DFT results

r2SCAN-L predicts that cubic AgBaCoH₆ (F4̄3m) has a cell volume V (Z = 4) of 399.8 Å³.
r2SCANh predicts that Ho-211 (BaHo₂CuO₅) has a cell volume of 481.7 Å³ and a number of formula units Z of 4.
DFT (r2SCAN) predicts that monoclinic Hf₅TiC₆ (C2/m) has a volume of the conventional unit cell of 291.1 Å³ and a number of atoms in the cell of 24.
DFT (r2SCAN) gives δ-tantalum mononitride (Fm3̄m) a volume of the conventional unit cell (Z = 4) of 85.41 Å³ and a volume per atom of 10.68 Å³.
rSCAN predicts that tetragonal GaAl₂P₂Sb (I4̄m2) has a unit cell volume (Z = 2) of 277.6 Å³.
DFT (PBEsol) predicts that triclinic Ag₂Zn₂InGaS₆ (P1) (remark: doubtful: it relaxed to a cell whose proportions differ from the given one's by over 8%) has a unit-cell volume of 256.2 Å³ and a number of formula units Z of 1.
r2SCAN+U predicts that tetragonal Li₂CoInO₄ (P4₁22) has a volume of the unit cell (32 atoms) of 293.8 Å³.
DFT (PBE) predicts that rhombohedral InAlSb₂ (R3m) has a unit-cell volume (hexagonal axes) of 400.8 Å³ and a number of atoms in the cell of 12.
DFT (r2SCAN) gives tetragonal NiPd₂Be₃ (P4/mmm) a cell volume (Z = 1) of 61.92 Å³.
DFT (PBE) gives monoclinic ZrNiGe₂Si₂ (C2) a cell volume of 193.7 Å³ and a number of formula units Z of 2.
PBE+D3(BJ) predicts that orthorhombic tridymite (SiO2) (C2221) has a volume of the unit cell of 318.7 Å³ and a number of atoms in the cell of 24.
PET-OMat-S (machine-learned potential) predicts that rhombohedral AlInGa₂S₆ (R3) has a volume of the unit cell (hexagonal axes) of 583.9 Å³ and a number of atoms in the cell of 30.
PET-OMAD-S (machine-learned potential) predicts that Ga3P2As (P-3m1) has a cell volume of 103.3 Å³ and a number of atoms in the cell of 6.
hybrid DFT (HSE06) predicts that monoclinic Rb₃RhClF₅ (Cm) has a unit cell volume (20 atoms) of 504.7 Å³.
MACE-MPA-0+D3(BJ) (machine-learned potential) predicts that α-cristobalite GeO2 (P41212) has a volume of the conventional unit cell of 178.9 Å³, a number of atoms in the cell of 12 and a volume per atom of 14.91 Å³.
vdW-DF-cx predicts that Hf3ZrSn2 (P-4m2) has a volume of the unit cell of 131.8 Å³ and a number of atoms in the cell of 6.
rev-vdW-DF2 gives ZrTe3 (P21/m) a volume of the unit cell of 232.6 Å³, a number of atoms in the cell of 8 and a volume per atom of 29.07 Å³.
PET-OMAD-S (machine-learned potential) predicts that orthorhombic ZrTiH₂ (Pmmm) has a volume of the unit cell of 45.02 Å³ and a number of formula units Z of 1.
MACE-MPA-0 (machine-learned potential) gives tetragonal calcium tungsten oxide a conventional cell volume of 328.9 Å³ and a number of atoms in the cell of 24.
PBE+D3 predicts that monoclinic CuGaCl₄ (P2/m) has a volume of the conventional unit cell of 128.7 Å³, a number of formula units Z of 1 and a volume per atom of 21.45 Å³.
DFT (PBE) predicts that monoclinic SnP₂O₆ (tin(II) metaphosphate) (C2) has a cell volume V (Z = 4) of 982.4 Å³.
DFT (PBEsol) predicts that tetragonal MnCu₃Al₄ (P4/mmm) has a unit-cell volume of 101.6 Å³ and a number of atoms in the cell of 8.
DFT (PBE) gives orthorhombic CoNiGe₂ (Pmc2₁) a cell volume V of 108.0 Å³ and a number of formula units Z of 2.
DFT (r2SCAN) predicts that cubic TiMo₇ (Im3̄m) has a conventional cell volume (16 atoms) of 249.6 Å³ and a volume per atom of 15.60 Å³.
MACE-MPA-0 (machine-learned potential) predicts that tetragonal Y₂ScIn₂ (P4/mbm) has a unit cell volume (Z = 2) of 276.8 Å³.
DFT (LDA) predicts that rock-salt titanium monocarbide (Fm3̄m) has a unit cell volume of 77.43 Å³ and a number of atoms in the cell of 8.
r2SCAN+rVV10 gives TlAgIrBr6 (P312) a cell volume V of 271.5 Å³ and a number of atoms in the cell of 9.
PET-OMat-S (machine-learned potential) predicts that RhAl3 (P4/mmm) has a unit cell volume (4 atoms) of 61.14 Å³.
DFT (PBEsol) predicts that Ba2Sn3Ge (Imm2) has a volume of the unit cell of 391.9 Å³, a number of formula units Z of 2 and a volume per atom of 32.65 Å³.
r2SCAN+U predicts that monoclinic NdMnReO₆ (P2₁) has a cell volume of 239.2 Å³, a number of formula units Z of 2 and a volume per atom of 13.29 Å³.
DFT (PBE) predicts that RuCo (P-3m1) has a conventional cell volume (4 atoms) of 49.92 Å³.
BLYP gives rhombohedral Na₂LiAg₃C₆ (R32) a cell volume (hexagonal axes, Z = 3) of 776.1 Å³.